1. Be1 Hg1 Mg1 Se3 in Cm: r²SCAN unit cell volume (12 atoms) 285.5 Å³, volume per atom 23.79 Å³
2. Ac1 As1 O1 Zn1 in R-3m: HSE unit cell volume (hexagonal axes, 24 atoms) 502.6 Å³
3. Al4 Mo1 Ti1 in Amm2: DFT-LDA unit cell volume 177.3 Å³, number of atoms in the cell 12
4. NiCu3Ag2 in P-3m1: MACE-MPA-0 (machine-learned potential) unit cell volume 84.08 Å³, number of formula units Z 1
5. Hf1 Ni1 Te4 in P2/c: r²SCAN+rVV10 unit cell volume (12 atoms) 330.8 Å³, volume per atom 27.57 Å³
6. Li1 Pt1 Sn1 Y1 in F-43m: GGA-PBEsol unit cell volume (16 atoms) 293.9 Å³
7. F8 Na3 Re1 in I4/mmm: r²SCAN unit cell volume 284.9 Å³, number of atoms in the cell 24, volume per atom 11.87 Å³
8. Br3 Cl4 Pu3 in I-43d: r²SCAN+rVV10 unit cell volume (40 atoms) 1089 Å³
9. Li4 O8 Rh3 Ta1 in R-3m: vdW-DF2 unit cell volume (hexagonal axes) 522.3 Å³, number of formula units Z 3
10. In4Te2SeS in P3m1: DFT-LDA unit cell volume 243.0 Å³, number of formula units Z 1
11. Ca1 Cr1 O7 P2 in P-1: r²SCAN+U unit cell volume (Z = 2) 262.0 Å³
12. Na1 Rh1 S1 Se1 in P3m1: r²SCAN unit cell volume (Z = 1) 76.40 Å³
13. Cd4SbP3 in P21: r²SCAN+rVV10 unit cell volume 369.0 Å³, number of formula units Z 2
14. KSc3S4 in R-3m: r²SCAN+rVV10 unit cell volume (hexagonal axes, Z = 3) 478.6 Å³
15. Sn3S4Se2 in C2/m: SevenNet-l3i5+D3(BJ) (machine-learned potential) unit cell volume (18 atoms) 429.7 Å³
16. Hg1 Se3 Zn2 in Immm: MACE-MPA-0 (machine-learned potential) unit cell volume 255.6 Å³, number of atoms in the cell 12, volume per atom 21.30 Å³
17. C12 Fr1 N12 O11 Rb11 Se1 in P1: r²SCANh unit cell volume (Z = 1) 921.6 Å³
18. HfNiPd2 in P4/mmm: r²SCAN unit cell volume (Z = 1) 59.16 Å³
19. ZrSSe in P21/m: PET-OMAD-S+D3(BJ) (machine-learned potential) unit cell volume 129.8 Å³, number of atoms in the cell 6
20. magnesium germanium phosphide in P-4m2: HSE03 unit cell volume (Z = 1) 87.75 Å³
21. Bi1 Nb1 O6 Pb2 in Pmm2: MACE-MPA-0 (machine-learned potential) unit cell volume (10 atoms) 179.8 Å³
22. Sr2ZnSi3 in Fmmm: r²SCAN unit cell volume (Z = 8) 1110 Å³, volume per atom 23.12 Å³
23. As1 La2 Pt6 in C2/m: r²SCAN unit cell volume (Z = 2) 345.4 Å³
24. La1 Na1 O7 Ta2 in Ima2: r²SCAN unit cell volume 586.5 Å³, number of atoms in the cell 44